Computed values

Within r2SCAN meta-GGA, magnesium scandium sulfide (Mg4Sc3S8) in C2/m, monoclinic is found to have a reflectance (450 nm) of 21 %, a reflectance (550 nm) of 17 %, a reflectance (633 nm) of 15 % and a reflectance (650 nm) of 15 %.

Within r²SCAN shifted to the HSE06 gap, cesium thallium vanadium oxide (CsTlV2O6) in C2/c, monoclinic is found to have a refractive index at 589 nm (at 9° from c) of 1.91, a refractive index at 589 nm (along b) of 2.06 and a refractive index at 589 nm (nearly perpendicular to the bc plane) of 2.08.

the Ba-Pt-Zn-Sn compound BaPt2ZnSn in I-4m2, tetragonal was studied in r2SCAN meta-GGA, where its unscreened plasma energy of free electrons equals 5.12 eV, its least unscreened plasma energy over polarisations equals 4.00 eV, its lowest plasmon equals 11.77 eV, its plasmonic quality −ε1/ε2 at 633 nm equals 0.49, its sunlight absorbed by an opaque piece equals 38 % and its daylight through a 10 nm film equals 37 %.

Cu2SiS3 in Cmc21 (temperature: 600, carriers: electrons, doping: 19) was studied in AMSET, without screening, in r²SCAN with spin-orbit coupling, where its mobility of electrons at 600 K by AMSET equals 39 cm²/(V s), its Seebeck coefficient with 10¹⁹ electrons per cm³ at 600 K by AMSET equals -421 μV/K and its peak power factor with electrons at 600 K by AMSET equals 17.5 μW/(cm K²).

Within r2SCAN meta-GGA, Sc2NbGe2 in P4/mbm is found to have an electrons per atom (filled shells, Sc 3d) of 1.9, a band centre from the Fermi level (filled shells, Sc 3d) of -1.74 eV, an electrons per atom (filled shells, Nb 4d) of 4.3, a band centre from the Fermi level (filled shells, Nb 4d) of -1.55 eV, an electrons per atom (filled shells, Ge 4s) of 1.3 and a band centre from the Fermi level (filled shells, Ge 4s) of -8.80 eV.

langasite NbFe3Ba3Si2O14 was studied in r²SCAN+U, where its bulk modulus equals 91 GPa.

In3AgAs2S2 in P-4m2, tetragonal (at 300 K) was studied in r²SCAN+rVV10, where its cubic forces at classical thermal displacements percent of harmonic equals 21, its four phonon percent of heat carrying phonons scattering equals 35 and its tunnelling percent of conductivity equals 5.

cobalt silicide (CoSi) in Pnma, orthorhombic (+0.5% uniaxial strain along [010]) was studied in r2SCAN meta-GGA, where its lowest optical phonon at the zone centre (negative if imaginary) equals 153.9 cm⁻¹.

Within r²SCAN+rVV10, GeClF3 in P2_1, monoclinic is found to have an energy above hull of 26 meV/atom, a cohesive energy of 3.80 eV/atom and a density of 3.06 g/cm³.

Within r²SCAN+rVV10, VAlTe2O8 in P2_1/c, monoclinic is found to have an energy above hull of 1 meV/atom, a cohesive energy of 5.06 eV/atom, a density of 5.04 g/cm³ and a formation energy with spin-orbit coupling of -2.010 eV/atom.

RuZnTeO6 in P4_2nm, tetragonal was studied in r²SCAN shifted to the HSE06 gap, where its theoretical onset above band gap equals 0.15 eV, its onset of direct absorption at 10 per μm equals 2.94 eV, its direct absorption at 589 nm equals 0.00 per μm and its efficiency of an ideal solar cell 0.5 μm thick by direct absorption equals 13.4 %.

Within r2SCAN meta-GGA, the 193Ir Mössbauer spectrum of Ta-Ir-Pd compound Ta5Ir4Pd in P4/mmm, tetragonal is found to have a mean isomer shift against Ir metal of 0.93 mm/s.

Al_i in YAG (Al5Y3O12) in Ia-3d, cubic was studied in r²SCAN with HSE06 band edges (remark: further charges may be stable), where its unpaired electrons (charge +3) equals 0.00, its unpaired electrons (charge +2) equals 1 and its unpaired electrons (charge +1) equals 0.00.

Within r²SCAN+rVV10 with HSE06 band edges, N_Se in barium yttrium silver selenide (BaYAgSe3) in Cmcm, orthorhombic (site 4c at 0 0.08 0.25) is found to have a transition level above valence band (0/-1) of 0.03 eV and a transition level below conduction band (0/-1) of 2.04 eV.

the Ni-Rh-Al compound Ni2RhAl3 in P4/mmm, tetragonal was studied in r2SCAN meta-GGA, where its interband ε2 (0.5 eV) equals 41, its interband ε2 (0.75 eV) equals 32, its interband ε2 (1 eV) equals 22, its interband ε2 (1.25 eV) equals 23, its interband ε2 (1.5 eV) equals 13 and its interband ε2 (2 eV) equals 8.4.

a Fd-3m Pd13Te3(111)/P6_3mc BeO(10-10) Schottky contact was studied in r²SCAN+rVV10 with HSE06 band edges (remark: this method failed a lab check: a barrier's change between two metals on one substrate), where its electron barrier equals 5.51 eV and its hole barrier equals 4.09 eV.

PbGa3Te4 in C2/m was studied in r²SCAN+rVV10, where its volume equals 32.3 Å³/atom.

sodium mercury fluoride (Na3HgF6) in R3, rhombohedral was studied in r2SCAN meta-GGA, where its states at the Fermi level per eV per atom of its element (Hg 5d) equals 2.53 and its states at the Fermi level per eV per atom of its element (F 2p) equals 1.01.

Within r²SCAN+rVV10, TiSi(210) with a W(110) overlayer is found to have a work of separation of 4.40 J/m², a work of adhesion (at most twice the metal's surface energy) of 4.40 J/m², a contact angle of 83 degrees and a spacing of 1.89 Å.

Ta_V (site 1 of 3) in titanium vanadium oxide (TiV3O8) in P1, triclinic (1 in 9) was studied in HSE06 hybrid DFT (remark: doubtful: the cell isn't fully relaxed), where its substitution energy equals -2.06 eV.

Within r2SCAN meta-GGA, a-Co3Y (remark: a learned potential made the glass) is found to have a density of 7.07 g/cm³.

Within r2SCAN meta-GGA, Ca3InSn3 in C2/m is found to have a resistivity times mean free path along worst axis of 66.9 ×10⁻¹⁶ Ω m².

The (1 0 1) facet of lanthanum nickel palladium silicide (LaNiPdSi2) in I-4m2, tetragonal (La termination above Ni and, on the other side, Pd termination above Si) was studied in r2SCAN meta-GGA, where its mean surface energy equals 1.52 J/m² and its mean tensile surface stress averaged over directions equals 1.7 N/m.

Within r²SCAN+U, barium nickel oxide (Ba2NiO4) in I4/mmm, tetragonal is found to have a rms displacement along one axis at 298 K (Ba) of 0.077 Å, a rms displacement along one axis at 298 K (Ni) of 0.066 Å and a rms displacement along one axis at 298 K (O) of 0.090 Å.

C2H4F2O6Pb2S2 in C2/c, monoclinic was studied in r²SCAN+rVV10, where its electrons per atom (filled shells, Pb 6s) equals 1.9, its band centre from the valence band top (filled shells, Pb 6s) equals -4.59 eV, its electrons per atom (filled shells, Pb 6p) equals 0.7, its band centre from the valence band top (filled shells, Pb 6p) equals -3.91 eV, its electrons per atom (filled shells, H 1s) equals 0.6 and its band centre from the valence band top (filled shells, H 1s) equals -4.87 eV.

Within r²SCAN+U+rVV10, AlVO3 in R-3 is found to have a theoretical least direct gap of 1.43 eV.

Within r2SCAN meta-GGA, Ca6Ir7Al16 in Fm-3m is found to have a plasma frequency of 2.17 eV, a rms Fermi velocity of 3.71 ×10⁵ m/s and a resistivity times mean free path of 42.3 ×10⁻¹⁶ Ω m².

Within r2SCAN meta-GGA, ZrPtZn in Pnma is found to have an absorption of a small sphere in water (400 to 700 nm) of 17 μm²/μm³ and an absorption of a small sphere in water (700 to 1350 nm) of 4.4 μm²/μm³.

Within r²SCAN+rVV10 shifted to the HSE06 gap, C6H6BBrO2 in P-1, triclinic is found to have a refractive index at 589 nm (at 47° from c) of 1.54, a refractive index at 589 nm (at 33° from a) of 1.85 and a refractive index at 589 nm (at 29° from b) of 2.04.

In2AlN2P in P3m1, trigonal (+2.25% shear strain between [11-20] and [1-100]) was studied in HSE06 hybrid DFT, where its theoretical band gap equals 0.00 eV.

Within r2SCAN meta-GGA, KLi2Cu2As2 in R-3m is found to have a unscreened plasma energy of free electrons of 3.91 eV, a least unscreened plasma energy over polarisations of 0.09 eV, a lowest plasmon of 1.74 eV, a width of clear window above plasmon of 0.09 eV, a sunlight absorbed by an opaque piece of 58 % and a daylight through a 10 nm film of 61 %.

Within r2SCAN meta-GGA, the O_N–S_N center in c-BN is found to have a binding energy (positive if they attract) (O_N(+1) + S_N(+1) → O_N–S_N(+2)) of -0.75 eV and a binding energy (positive if they attract) (O_N(-1) + S_N(+1) → O_N–S_N(0)) of 1.38 eV.